Al₄Sb₃As [P4̄3m] by DD-r²SCANH with spin-orbit coupling -> energy by which the lowest direct gap exceeds the band gap with the DD-r2SCANH functional 0.15 eV
LaAcAl₂O₆ [Fm3̄m] by DD-r²SCANH with spin-orbit coupling -> energy by which the lowest direct gap exceeds the band gap with the DD-r2SCANH functional 0.00 eV
Sc2TeSe2 [Immm] by DD-r²SCANH with spin-orbit coupling -> energy by which the lowest direct gap exceeds the band gap with the DD-r2SCANH functional 0.68 eV